First-principles data

Within r2SCAN+rVV10, C18H10FeN6Pd (Pnnm) is found to have an in-plane me* of 4.2 mₑ, an electron density-of-states effective mass of 3.3 mₑ, a conduction-band effective DOS at 300 K of 1.5e+20 cm⁻³, an energy difference between the first and second conduction bands of 0.00 eV, an effective mass (holes) of 4.0 mₑ and an in-plane effective mass of holes of 2.7 mₑ.

Cl1 Mn1 O1 (P21/m) was studied in r2SCAN+U+rVV10, where its in-plane me* equals 0.61 mₑ, its electron density-of-states effective mass equals 2.2 mₑ, its conduction-band effective DOS at 300 K equals 8.5e+19 cm⁻³, its energy separation to the next conduction band of the same spin equals 0.26 eV, its effective mass (holes) equals 2.1 mₑ and its in-plane effective mass of holes equals 2.1 mₑ.

GeSbS (Pnna) was studied in r2SCAN+rVV10, where its in-plane me* equals 0.46 mₑ, its electron density-of-states effective mass equals 1.2 mₑ, its conduction-band effective DOS at 300 K equals 3.2e+19 cm⁻³, its energy difference between the first and second conduction bands equals 0.00 eV, its effective mass (holes) equals 1.6 mₑ and its in-plane effective mass of holes equals 1.6 mₑ.

Within r2SCAN+rVV10, caoxite (CaC2O4·3H2O) is found to have an in-plane me* of 9.7 mₑ, an electron density-of-states effective mass of 11 mₑ, a conduction-band effective DOS at 300 K of 9.4e+20 cm⁻³, an energy difference between the first and second conduction bands of 0.19 eV, an effective mass (holes) of 25 mₑ and an in-plane effective mass of holes of 30 mₑ.

NaClO4·2H2O (P-1) was studied in r2SCAN+rVV10, where its in-plane me* equals 0.60 mₑ, its electron density-of-states effective mass equals 0.58 mₑ, its conduction-band effective DOS at 300 K equals 1.1e+19 cm⁻³, its energy difference between the first and second conduction bands equals 1.88 eV, its effective mass (holes) equals 19 mₑ and its in-plane effective mass of holes equals 16 mₑ.

Within r2SCAN+U+rVV10, Co2Br3Cl (Pmm2) is found to have an in-plane me* of 6.1 mₑ, an electron density-of-states effective mass of 9.9 mₑ, a conduction-band effective DOS at 300 K of 7.9e+20 cm⁻³, an energy separation to the next conduction band of the same spin of 0.01 eV, an effective mass (holes) of 2.1 mₑ and an in-plane effective mass of holes of 1.4 mₑ.

Cl6 Ni1 Pu1 (C2/m) was studied in r2SCAN+U+rVV10, where its in-plane me* equals 19 mₑ, its electron density-of-states effective mass equals 17 mₑ, its conduction-band effective DOS at 300 K equals 1.8e+21 cm⁻³, its energy separation to the next conduction band of the same spin equals 0.24 eV, its effective mass (holes) equals 3.2 mₑ and its in-plane effective mass of holes equals 2.7 mₑ.

C8H8BiCl3N4 (P-1) was studied in r2SCAN+rVV10, where its in-plane me* equals 4.7 mₑ, its electron density-of-states effective mass equals 8.6 mₑ, its conduction-band effective DOS at 300 K equals 6.3e+20 cm⁻³, its energy difference between the first and second conduction bands equals 0.11 eV, its effective mass (holes) equals 2.2 mₑ and its in-plane effective mass of holes equals 1.7 mₑ.

C6H6Cl2KNO3S (P21/c) was studied in r2SCAN+rVV10, where its in-plane me* equals 2.4 mₑ, its electron density-of-states effective mass equals 3.1 mₑ, its conduction-band effective DOS at 300 K equals 1.4e+20 cm⁻³, its energy difference between the first and second conduction bands equals 0.07 eV, its effective mass (holes) equals 45 mₑ and its in-plane effective mass of holes equals 41 mₑ.

Within r2SCAN+rVV10, Br4 O1 Pa1 Rb1 (C2/m) is found to have an in-plane me* of 23 mₑ, an electron density-of-states effective mass of 20 mₑ, a conduction-band effective DOS at 300 K of 2.3e+21 cm⁻³, an energy difference between the first and second conduction bands of 0.20 eV, an effective mass (holes) of 1.5 mₑ and an in-plane effective mass of holes of 1.2 mₑ.

Mn2 Ni1 O6 (C2/m) was studied in r2SCAN+U+rVV10, where its in-plane me* equals 1.6 mₑ, its electron density-of-states effective mass equals 1.6 mₑ, its conduction-band effective DOS at 300 K equals 4.9e+19 cm⁻³, its energy separation to the next conduction band of the same spin equals 0.07 eV, its separation between Ec↑ and Ec↓ equals 0.37 eV and its effective mass (holes) equals 4.1 mₑ.

Within r2SCAN+rVV10, Ca1 Cl2 O4 (Ccce) is found to have an in-plane me* of 0.64 mₑ, an electron density-of-states effective mass of 0.77 mₑ, a conduction-band effective DOS at 300 K of 1.7e+19 cm⁻³, an energy difference between the first and second conduction bands of 0.77 eV, an effective mass (holes) of 3.9 mₑ and an in-plane effective mass of holes of 4.2 mₑ.

C3H3F3NNaO3S (Pnma) was studied in r2SCAN+rVV10, where its in-plane me* equals 4.2 mₑ, its electron density-of-states effective mass equals 4.9 mₑ, its conduction-band effective DOS at 300 K equals 2.7e+20 cm⁻³, its energy difference between the first and second conduction bands equals 0.00 eV, its effective mass (holes) equals 7.2 mₑ and its in-plane effective mass of holes equals 4.8 mₑ.

Within r2SCAN+rVV10, Bi1 O3 Tl3 (P21/m) is found to have an in-plane me* of 0.25 mₑ, an electron density-of-states effective mass of 0.49 mₑ, a conduction-band effective DOS at 300 K of 8.6e+18 cm⁻³, an energy difference between the first and second conduction bands of 0.00 eV, an effective mass (holes) of 1.3 mₑ and an in-plane effective mass of holes of 1.1 mₑ.

Within r2SCAN+rVV10, O1 Sb2 Te2 (C2/m) is found to have an in-plane me* of 0.91 mₑ, an electron density-of-states effective mass of 1.2 mₑ, a conduction-band effective DOS at 300 K of 3.2e+19 cm⁻³, an energy difference between the first and second conduction bands of 0.69 eV, an effective mass (holes) of 0.51 mₑ and an in-plane effective mass of holes of 0.39 mₑ.

Within r2SCAN+rVV10, LiSbO2 (P21/c) is found to have an in-plane me* of 0.75 mₑ, an electron density-of-states effective mass of 3.4 mₑ, a conduction-band effective DOS at 300 K of 1.6e+20 cm⁻³, an energy difference between the first and second conduction bands of 0.00 eV, an effective mass (holes) of 4.4 mₑ and an in-plane effective mass of holes of 7.9 mₑ.